DFT results

According to r2SCAN+D3(BJ), P₄SO₇ (space group P1̄) has a m_e* of 1.45 m0. According to r2SCAN, MnPd5As (space group P4/mmm) has a net magnetic moment μ of 0.66 μB per atom. At the r2SCAN+rVV10 level, Ag₃SbO₄ (space group C222₁) shows a density ρ of 7.79 g/cc, an energy relative to competing phases of 3 meV/atom and a cohesive energy E_c of 3.77 eV atom⁻¹. According to rev-vdW-DF2, Zr₃Si₅C₆Ge₂ (space group P3m1) has a volume per atom of 14.3 Å³/atom.